1. Co$_4$MoTi$_3$ (R$\bar{3}$m, #166): DFT-PBEsol volume of the unit cell (hexagonal axes) 307.0 Å³, number of formula units Z 3